DFT results

Task: estimate the r2SCAN+rVV10 result for O$_{7}$P$_{3}$ in Pnma.
Answer: unit cell volume (Z = 8) 961.6 Å³

Q: What does SevenNet-l3i5 (machine-learned potential) give for Au$_{2}$Cu$_{2}$O$_{4}$PbSn in C2?
A: The unit cell volume is 316.5 Å³ and the number of formula units Z is 2.

Task: estimate the LDA result for AlIr$_{5}$ in P4/mmm.
Answer: unit cell volume 85.89 Å³, number of formula units Z 1 and volume per atom 14.32 Å³

Q: What does r2SCAN give for Ag$_{8}$LaSe$_{6}$ in R$\bar{3}$?
A: The unit cell volume (hexagonal axes) is 1089 Å³ and the number of atoms in the cell is 45.

Task: estimate the r2SCAN result for Ba2Zn2PAsO in Cm.
Answer: unit cell volume (Z = 2) 310.1 Å³

Task: estimate the r2SCAN result for Na4ScIn3S8 in R-3m.
Answer: unit cell volume (hexagonal axes) 998.9 Å³ and number of formula units Z 3

Task: estimate the r2SCAN result for Sn6SiO8 in P63mc.
Answer: unit cell volume 549.9 Å³ and number of atoms in the cell 30

Q: What does PBEsol give for Ag$_{2}$BaS$_{2}$ in P$\bar{3}$m1?
A: The unit cell volume (Z = 1) is 114.0 Å³ and the volume per atom is 22.80 Å³.

Task: estimate the PBEsol result for Ca$_{3}$Ga$_{2}$P$_{4}$ in C2/c.
Answer: unit cell volume 782.0 Å³ and number of atoms in the cell 36

Q: What does LDA give for Cs2TaOCl5 in I4mm?
A: The unit cell volume (18 atoms) is 468.1 Å³.

Q: What does MACE-MPA-0 (machine-learned potential) give for Nb3CP2 in P-3m1?
A: The unit cell volume is 173.5 Å³, the number of formula units Z is 2 and the volume per atom is 14.46 Å³.

Task: estimate the r2SCAN+U+rVV10 result for spinel cobalt orthogermanate.
Answer: unit cell volume (56 atoms) 574.6 Å³ and volume per atom 10.26 Å³